Calculated properties

Formula  System  Functional  Median MFP of heat-carrying phonons [nm]  κ-weighted median phonon speed [km s⁻¹]  Median lifetime of heat-carrying phonons [ps]
Ni3Sn-type Ti₃In  temperature: 600 K  r²SCAN  11  2.7  4.0